[MACE-MPA-0 (machine-learned potential)] Li4SnSiP4 [Amm2] (remark: doubtful: it relaxed to a cell whose proportions differ from the given one's by over 8%): unit cell volume (20 atoms) = 366.5 Å³, volume per atom = 18.33 Å³
[PBEsol+SOC] face-centered cubic Ta: unit cell volume = 72.68 Å³, number of atoms in the cell = 4
[r²SCAN] AlB2N2P [P3m1]: unit cell volume (Z = 1) = 57.36 Å³
[LDA] cubic PbTiO3 [Pm-3m]: unit cell volume (Z = 1) = 58.84 Å³, volume per atom = 11.77 Å³
[r²SCAN] NbV2Si6 [C222]: unit cell volume = 238.3 Å³, number of atoms in the cell = 18
[r²SCAN] In2Ga2P3As [Cmm2]: unit cell volume = 376.3 Å³, number of formula units Z = 2, volume per atom = 23.52 Å³
[r²SCAN] SiSn [C2/m]: unit cell volume = 431.4 Å³, number of formula units Z = 8, volume per atom = 26.96 Å³
[optB88-vdW] LiAgCl2 [R3m]: unit cell volume (hexagonal axes, Z = 3) = 285.2 Å³
[PET-OMAD-S (machine-learned potential)] LaY5Sb3As3 [Cm]: unit cell volume = 648.5 Å³, number of formula units Z = 2
[PBE] VZr2NbSi4 [Pmmm]: unit cell volume (8 atoms) = 129.9 Å³
[PET-MAD-S 1.6 (machine-learned potential)] Al2B4P5N [Cm]: unit cell volume = 307.0 Å³, number of atoms in the cell = 24
[PET-OMat-S (machine-learned potential)] cubic Ba2BiTaO6 [Fm-3m]: unit cell volume = 655.4 Å³, number of atoms in the cell = 40
[PET-OMAD-S (machine-learned potential)] In2Ga3P4As [R3m]: unit cell volume (hexagonal axes) = 681.1 Å³, number of atoms in the cell = 30, volume per atom = 22.70 Å³
[PBEsol] CdNb2O6 [Pbcn]: unit cell volume = 445.5 Å³, number of formula units Z = 4, volume per atom = 12.37 Å³
[r²SCAN] CrMo2S4 [C2/c]: unit cell volume (56 atoms) = 930.7 Å³, volume per atom = 16.62 Å³
[PBEsol] ScPt5Si [P4/mmm]: unit cell volume (7 atoms) = 107.8 Å³
[LDA] NiIn2 [I4/mcm]: unit cell volume = 210.0 Å³, number of atoms in the cell = 12
[PBEsol] Hg3Mg5S7Se [P3m1]: unit cell volume = 384.8 Å³, number of formula units Z = 1
[PBEsol] Ta2NbW2C5 [C2/m]: unit cell volume = 213.3 Å³, number of formula units Z = 2
[r²SCAN] MgHgZn2Te4 [Cm]: unit cell volume (16 atoms) = 504.3 Å³
[PBEsol] BaSi2 [Cmmm]: unit cell volume = 146.5 Å³, number of formula units Z = 2
[r2SCAN+U] MnSn2TaO8 [Cmmm]: unit cell volume = 277.9 Å³, number of formula units Z = 2
[r²SCAN] tI16-B2CO: unit cell volume (16 atoms) = 102.8 Å³, volume per atom = 6.424 Å³
[r2SCAN+D3(BJ)-ATM] Sc2MgSe4 [R3m]: unit cell volume (hexagonal axes, 21 atoms) = 544.9 Å³
[r²SCAN] V2PO4F [Cc]: unit cell volume (32 atoms) = 383.7 Å³
[PBEsol] Mg3ZnS4 [P-6m2]: unit cell volume = 163.1 Å³, number of formula units Z = 1
[MS-B86bl] WMo [Fd-3m]: unit cell volume = 251.2 Å³, number of atoms in the cell = 16
[r²SCAN] Li4ZnSi [P6/mmm]: unit cell volume (6 atoms) = 84.48 Å³, volume per atom = 14.08 Å³
[r2SCAN+D3(BJ)] AlB3N4 [Imm2]: unit cell volume (Z = 2) = 165.5 Å³, volume per atom = 10.34 Å³
[r2SCAN+rVV10] InAsTe2 [R-3m]: unit cell volume (hexagonal axes) = 337.4 Å³, number of atoms in the cell = 12, volume per atom = 28.12 Å³
[PBEsol] cubic Laves phase ErAl2: unit cell volume = 473.1 Å³, number of formula units Z = 8
[PBEsol] K2Mn(SO4)2·2H2O [P-1]: unit cell volume (38 atoms) = 449.9 Å³